Formula	Space group	System	Theory	Remark	Result	experiment
WB$_{2}$	#166	-	DFT (LDA)	doubtful: it includes the strain energy of another functional's geometry	ΔE$_{f}$ -0.4 eV/atom	-
C$_{16}$H$_{20}$FeN$_{14}$S$_{2}$	#2	-	r2SCAN+rVV10	-	elastic stiffness constant C$_{44}$ 14.2 GPa; elastic stiffness constant C$_{55}$ 15.3 GPa; elastic stiffness constant C$_{66}$ 7.6 GPa; elastic stiffness constant C$_{14}$ 2.2 GPa; elastic stiffness constant C$_{15}$ 1.2 GPa; elastic stiffness constant C$_{16}$ -2.0 GPa	-
MgIrP	#14	-	DFT-r2SCAN	-	incompressibility 119 GPa	-
TaCoSi	#62	(012) surface, non-spin-polarized	DFT-r2SCAN	-	surface energy per unit area 3.0 J/m2	-
EuNi$_{5}$As$_{3}$	#63	(010) surface, terminated by 2 Ni, with Eu beneath	DFT-r2SCAN	-	Ni surface-atom displacement along the outward normal, referenced to the slab center -0.17 Å	-
CeFeP₂O₈	P3̄	-	r2SCAN+U	-	number of 5d electrons per cerium atom in filled states 1.0; Ce 5d-band center vs. VBM (occupied states) -4.48 eV; number of 4f electrons per cerium atom in filled states 1.2; Ce 4f-band center vs. VBM (occupied states) -0.17 eV; number of 3d electrons per iron atom in filled states 5.6; Fe 3d-band center vs. VBM (occupied states) -7.40 eV	-
Ca$_{2}$RhIr$_{3}$Sb$_{4}$	#115	-	DFT-r2SCAN	-	elastic stiffness constant C$_{11}$ 152 GPa; elastic stiffness constant C$_{12}$ 88.3 GPa; elastic stiffness constant C$_{13}$ 110 GPa; elastic stiffness constant C$_{33}$ 191 GPa; elastic stiffness constant C$_{44}$ 29.7 GPa; elastic stiffness constant C$_{66}$ 15.9 GPa	-
Au2Se3	C2/c	-	r2SCAN+rVV10	-	formation energy relative to the convex hull 91 meV per atom; cohesive energy per atom 3.13 eV/atom; D$_{calc}$ 8.53 g/cc; SOC-corrected formation energy 0.011 eV/atom	Au2Se3 (amorphous): density = 4.65 g/cm³